Calculated properties

SrAu2Sb2 (P21/m) by r²SCAN+rVV10 → imaginary part of the interband dielectric function at 0.5 eV 42, imaginary part of the interband dielectric function at 0.75 eV 28, imaginary part of the interband dielectric function at 1 eV 17, imaginary part of the interband dielectric function at 1.25 eV 11, imaginary part of the interband dielectric function at 1.5 eV 14, imaginary part of the interband dielectric function at 2 eV 16
Ga2Ni3La2 (Cmcm) by r2SCAN → imaginary part of the interband dielectric function at 3 eV 15, imaginary part of the interband dielectric function at 5 eV 7.3